1. VWMo2Si8 (P4/mmm): DFT-HSE06 conventional cell volume 156.9 Å³, number of atoms in the cell 12
2. TaAs (Fm3̄m): PET-OMat-S (machine-learned potential) cell volume V (8 atoms) 146.6 Å³, volume per atom 18.32 Å³
3. LiOsSn2O6 (Fm-3m): DFT-PBEsol conventional cell volume 468.6 Å³, number of atoms in the cell 40
4. InB₃P₂Sb₂ (Pm): PET-OMat-S (machine-learned potential) cell volume V 145.5 Å³, number of formula units Z 1
5. WC-type ZrSe (P-6m2): TM cell volume V 39.44 Å³, number of formula units Z 1
6. NaRu₂V₃O₁₂ (P1̄): r2SCAN+U unit cell volume 479.9 Å³, number of formula units Z 2
7. C8H18N2S4 (C2/m): SevenNet-l3i5+D3(BJ) (machine-learned potential) (remark: doubtful: it relaxed to a cell whose proportions differ from the given one's by over 8%) unit cell volume 637.8 Å³, number of atoms in the cell 64
8. P4NI (P3m1): rev-vdW-DF2 volume of the conventional unit cell (Z = 2) 240.3 Å³
9. Al₈P₄Sb₃As (R3m): SevenNet-l3i5 (machine-learned potential) volume of the unit cell (hexagonal axes) 1176 Å³, number of formula units Z 3
10. Co2NiSi3 (C2/m): DFT-PBEsol unit cell volume (Z = 2) 130.9 Å³
11. YSc2In2N5 (C2/m): DFT-PBEsol cell volume 246.9 Å³, number of formula units Z 2
12. WS₃ (Pm3̄m): DFT-PBEsol unit cell volume 99.78 Å³, number of formula units Z 1
13. CaNi₂Ga (P6₃/mmc): DFT-PBEsol unit-cell volume (Z = 2) 139.1 Å³
14. Ba₂Sr₂MoRuO₈ (Amm2): DFT-PBEsol unit-cell volume 409.9 Å³, number of formula units Z 2
15. CsPuSeS (R3m): r2SCAN+rVV10 conventional cell volume (hexagonal axes) 383.5 Å³, number of atoms in the cell 12
16. Mo₂SeTe₃ (P2₁/m): rev-vdW-DF2 unit-cell volume 295.7 Å³, number of formula units Z 2